Computed values

Q: What does Boltzmann equation in r2SCAN give for the bismuth indium tantalum oxide Bi3InTa4O16 in P2, no. 3 (temperature: 300)?
A: The average lattice thermal conductivity at 300 K (r2SCAN) is 1.99 W/m·K, the smallest eigenvalue of the κL tensor at 300 K (r2SCAN-BTE) is 1.67 W/m·K, the max-to-min anisotropy ratio of the phonon thermal conductivity at 300 K from r²SCAN BTE calculations is 1.52, the average phonon broadening relative to mode frequency at 300 K from the BTE with the r2SCAN functional is 3.23 % and the proportion of κL due to wave-like phonon tunnelling at 300 K (Boltzmann equation, r2SCAN) is 28.49 %.

Task: estimate the Boltzmann equation in r2SCAN result for zinc blende ZnSe in F-43m, no. 216 (temperature: 300).
Answer: average lattice thermal conductivity at 300 K (r2SCAN) 19.7 W/m·K, smallest eigenvalue of the κL tensor at 300 K (r2SCAN-BTE) 19.66 W/m·K, max-to-min anisotropy ratio of the phonon thermal conductivity at 300 K from r²SCAN BTE calculations 1.00, average phonon broadening relative to mode frequency at 300 K from the BTE with the r2SCAN functional 0.96 % and proportion of κL due to wave-like phonon tunnelling at 300 K (Boltzmann equation, r2SCAN) 0.89 %
Experimentally, it has a thermal conductivity of 19 W/(m K) (sphalerite).

Task: estimate the Boltzmann equation in r2SCAN result for Cs4Mg3Br4Cl6 in Cmce, no. 64 (temperature: 300).
Answer: average lattice thermal conductivity at 300 K (r2SCAN) 0.35 W/m·K, smallest eigenvalue of the κL tensor at 300 K (r2SCAN-BTE) 0.27 W/m·K, max-to-min anisotropy ratio of the phonon thermal conductivity at 300 K from r²SCAN BTE calculations 1.50, average phonon broadening relative to mode frequency at 300 K from the BTE with the r2SCAN functional 6.90 % and proportion of κL due to wave-like phonon tunnelling at 300 K (Boltzmann equation, r2SCAN) 47.81 %